First-principles data

- Ta₅NbS₆ (tantalum niobium sulfide) (P3̄1m): PET-OMat-S (machine-learned potential) volume of the conventional unit cell 185.0 Å³, number of formula units Z 1, volume per atom 15.41 Å³
- IrBiTe (Pmn21): optB88-vdW cell volume V (Z = 2) 155.1 Å³
- Sr₂HgH₆ (strontium mercury hydride) (I4/mmm): PET-OMAD-S (machine-learned potential) unit cell volume 222.6 Å³, number of formula units Z 2
- Ca₂Pd₆Ga intermetallic (C2/m): PET-OMAD-S (machine-learned potential) unit cell volume (18 atoms) 317.0 Å³
- ZrTi4N5 (Immm): GFN1-xTB (tight binding) unit cell volume 186.8 Å³, number of formula units Z 2
- LaBi2Te3I3 (P31m): HSE06+D3 volume of the conventional unit cell 337.2 Å³, number of atoms in the cell 9, volume per atom 37.47 Å³
- BiInO3 (Pcca): hybrid DFT (HSE06) cell volume (20 atoms) 316.8 Å³
- CaRu₄Sb₁₂ (calcium ruthenium antimonide) (Im3̄): PET-OMat-S (machine-learned potential) volume of the conventional unit cell 829.1 Å³, number of formula units Z 2, volume per atom 24.39 Å³
- LaRhP (lanthanum rhodium phosphide) (I4₁md): r²SCAN+SOC unit-cell volume (Z = 4) 246.6 Å³, volume per atom 20.55 Å³
- Mg5Zn14ScO(OH)20F19 (P1): DFT (r2SCAN) volume of the conventional unit cell 716.0 Å³, number of formula units Z 1, volume per atom 8.950 Å³
- In2Ga3As3S3 (Pmm2): r²SCAN+rVV10 volume of the unit cell 269.1 Å³, number of atoms in the cell 11, volume per atom 24.46 Å³
- LiBeP (lithium beryllium phosphide) (P6₃/mmc): DFT-PBEsol conventional cell volume 67.93 Å³, number of formula units Z 2
- Fe₃Ni₂ intermetallic (P4/mmm): DFT (r2SCAN) volume of the conventional unit cell 113.2 Å³, number of atoms in the cell 10
- chalcopyrite CuAlSe₂: DFT-PBEsol conventional cell volume (16 atoms) 341.4 Å³, volume per atom 21.34 Å³
- Fe₂CoB₂ (iron cobalt boride) (P4/mbm): DFT (r2SCAN) (remark: doubtful) unit cell volume (10 atoms) 86.69 Å³, volume per atom 8.669 Å³
- Zintl phase NaTl: DFT-PBE conventional cell volume (16 atoms) 452.2 Å³